Computed values

Calculations on Co3NiSi8 [Pm-3m] with r2SCAN meta-GGA yield a heat capacity per unit mass at room temperature of 0.558 J g⁻¹ K⁻¹ and a Cel of 2 J/(mol K). Calculations on tetragonal Ba2Nb5O9 [P4/mmm] with r2SCAN meta-GGA yield a heat capacity per unit mass at room temperature of 0.372 J g⁻¹ K⁻¹ and a Cel of 2 J/(mol K). With r2SCAN meta-GGA, we obtain for L12 Mn3Ge [Pm-3m] a heat capacity per unit mass at room temperature of 0.413 J g⁻¹ K⁻¹ and a Cel of 1.6 J/(mol K). With r2SCAN meta-GGA, we obtain for MAX-phase Ti2GaC a heat capacity per unit mass at room temperature of 0.458 J g⁻¹ K⁻¹ and a Cel of 0.8 J/(mol K). Calculations on hexagonal CaZn5 [P6/mmm] with r2SCAN meta-GGA yield a heat capacity per unit mass at room temperature of 0.410 J g⁻¹ K⁻¹ and a Cel of 1.2 J/(mol K). With r2SCAN meta-GGA, we obtain for cubic TaW7 [Im-3m] a heat capacity per unit mass at room temperature of 0.131 J g⁻¹ K⁻¹ and a Cel of 1.6 J/(mol K). With r2SCAN meta-GGA, we obtain for cubic Hf6Pt7Al16 [Fm-3m] a heat capacity per unit mass at room temperature of 0.232 J g⁻¹ K⁻¹ and a Cel of 6 J/(mol K). Calculations on orthorhombic Ti2Pd3 [Cmcm] with r2SCAN meta-GGA yield a heat capacity per unit mass at room temperature of 0.299 J g⁻¹ K⁻¹ and a Cel of 2.5 J/(mol K).